Simulation summary

| Compound | Symmetry | Theory | Result |
|---|---|---|---|
| triclinic C2Ge3Si | P1 | MACE-MPA-0 (machine-learned potential) | conventional cell volume 89.60 Å³; number of formula units Z 1 |
| tetragonal CN3Ti3V | P4mm | SevenNet-l3i5 (machine-learned potential) | unit cell volume (8 atoms) 76.62 Å³; volume per atom 9.578 Å³ |
| rhombohedral NiPt | R-3m | EAM (force field) | volume of the conventional unit cell (hexagonal axes) 75.93 Å³; number of atoms in the cell 6 |
| K3Sb | P63/mmc | PBE+D3(BJ) | volume of the conventional unit cell (Z = 2) 330.6 Å³; volume per atom 41.32 Å³ |
| HTT CuLa2O4 | - | DFT (PBEsol) | unit cell volume 184.4 Å³; number of atoms in the cell 14; volume per atom 13.17 Å³ |
| tetragonal Mg2P2Pd5 | P4/mmm | HSE06 hybrid DFT | cell volume V 137.6 Å³; number of atoms in the cell 9; volume per atom 15.29 Å³ |
| orthorhombic CsI5La2 | Cmcm | HSE06+D3 | volume of the conventional unit cell (32 atoms) 1302 Å³ |
| cubic AlAu2Mn | Fm-3m | r2SCAN meta-GGA | conventional cell volume 257.9 Å³; number of atoms in the cell 16 |
| cubic Na3SbSe4 | I-43m | r2SCAN+rVV10 | conventional cell volume (Z = 2) 409.3 Å³ |
| trigonal N12Na3Ti8 | P-3m1 | r2SCAN meta-GGA | cell volume (23 atoms) 255.5 Å³; volume per atom 11.11 Å³ |
| GaSb | - | SevenNet-0 (machine-learned potential) | volume of the conventional unit cell 240.4 Å³; number of atoms in the cell 8 |
| monoclinic LaO6PuSr2 | P21/c | r2SCAN meta-GGA | unit-cell volume (20 atoms) 323.4 Å³ |
| monoclinic As2BaPd2 | C2/m | PET-OMat-S (machine-learned potential) | conventional cell volume 217.5 Å³; number of formula units Z 2; volume per atom 21.75 Å³ |
| monoclinic Li3O4Os | C2/c | r2SCAN meta-GGA | cell volume (Z = 4) 287.4 Å³; volume per atom 8.980 Å³ |
| rhombohedral Al2B3P2Sb3 | R3m | DFT (PBEsol) | unit-cell volume (hexagonal axes) 568.1 Å³; number of atoms in the cell 30 |
| Sc6Zn5Sn | Cmmm | r2SCAN meta-GGA | unit-cell volume 459.3 Å³; number of atoms in the cell 24 |
| orthorhombic GeW2 | Ibam | AM05 | volume of the unit cell 180.2 Å³; number of formula units Z 4 |
| trigonal C2P2Ti3V | P3m1 | PET-OMAD-S (machine-learned potential) | unit cell volume 94.46 Å³; number of formula units Z 1 |
| monoclinic S5Sb2Ti | C2/m | r2SCAN+D4 | unit-cell volume 392.6 Å³; number of atoms in the cell 16 |
| cubic AlAuTi | F-43m | BEEF-vdW | volume of the conventional unit cell 229.9 Å³; number of formula units Z 4; volume per atom 19.16 Å³ |
| tetragonal Mo3Nb2 | P4/mmm | PET-OMAD-S (machine-learned potential) | unit cell volume 161.0 Å³; number of atoms in the cell 10; volume per atom 16.10 Å³ |
| HfCrN2 | P-6 | SevenNet-l3i5 (machine-learned potential) | unit cell volume (12 atoms) 132.6 Å³; volume per atom 11.05 Å³ |
| orthorhombic C3Mn4O | Cmmm | DFT (PBEsol) | volume of the conventional unit cell 135.4 Å³; number of atoms in the cell 16 |
| triclinic I5Nb | P-1 | HSE06 hybrid DFT | unit cell volume (12 atoms) 560.9 Å³ |
| rhombohedral AgAlBe3O5 | R3m | r2SCAN meta-GGA | volume of the unit cell (hexagonal axes) 253.8 Å³; number of formula units Z 3; volume per atom 8.460 Å³ |
| CaPt3Al2 | P6/mmm | r2SCAN meta-GGA | unit cell volume 105.7 Å³; number of formula units Z 1 |
| tetragonal La4PS7 | P-4m2 | r2SCAN meta-GGA | volume of the unit cell (12 atoms) 273.0 Å³ |
| cubic GeLaNi | P213 | r2SCAN+rVV10 | cell volume 249.6 Å³; number of atoms in the cell 12; volume per atom 20.80 Å³ |
| HfSSe | P3m1 | PET-OMat-S+D3(BJ) (machine-learned potential) | conventional cell volume (Z = 1) 68.83 Å³; volume per atom 22.94 Å³ |
| tetragonal HfP2Ru2 | I4/mmm | r2SCAN-L | conventional cell volume 146.1 Å³; number of formula units Z 2 |
| orthorhombic CsNbO3 | Pbcm | r2SCAN meta-GGA | unit cell volume (20 atoms) 420.0 Å³ |
| tetragonal HgMg24Ni3O32Zn4 | I4/mmm | r2SCAN+U | unit cell volume 1221 Å³; number of atoms in the cell 128 |